Computed values

| formula | space group | case | method | result |
|---|---|---|---|---|
| monoclinic Cu2IrO5 | C2/c | - | DFT-r2SCAN | Vzz at the Cu nucleus -8.44 ×10²¹ V/m²; asymmetry parameter η of the Cu EFG tensor 0.72; magnitude of CQ(Cu) 44.9 MHz; highest pure quadrupole resonance frequency of copper 24.3 MHz |
| triclinic ZnCoP2O7 | P-1 | - | r2SCAN+U | mean Co spin magnetic moment including the spin polarization it induces 3 μB |
| tetragonal MnNbZn6 | P4/mmm | - | SevenNet-l3i5 (machine-learned potential) | formation energy -0.1 eV per atom |
| monoclinic Ba6As2NS | P21/c | - | r2SCAN+rVV10 | Bader volume averaged over Ba sites 31.8 Å3; Bader volume averaged over As sites 47.9 Å3; Bader volume averaged over N sites 20.8 Å3; Bader volume averaged over S sites 34.5 Å3 |
| Fe2P-type Pt2Ge | - | - | HISS+SOC | cell volume per atom 15 Å^3/atom |
| rhombohedral TaMoNiAl9 | R3 | P = 20 GPa | DFT-r2SCAN | N(E) within ~0.4 eV of EF 0.392 states/eV per atom |
| orthorhombic Cs2RbPdO2 | Pnnm | - | r2SCAN+rVV10 | E above hull 77 meV per atom; crystal binding energy relative to isolated atoms 3.10 eV per atom; D_calc 5.09 g cm⁻³ |
| orthorhombic YRhO3 | Pnma | - | DFT-r2SCAN | energy spacing of the two uppermost valence bands 0.00 eV |